First-principles data

WRb$_2$I$_2$Br$_4$ in I4/mmm by r2SCAN+U+rVV10 -> n(Rb 4p) per atom summed over filled states 6.0, Rb 4p-band center vs. VBM (occupied states) -9.82 eV, n(W 5d) per atom summed over filled states 4.4, W 5d-band center vs. VBM (occupied states) -3.02 eV, n(I 5p) per atom summed over filled states 5.4, I 5p-band center vs. VBM (occupied states) -1.16 eV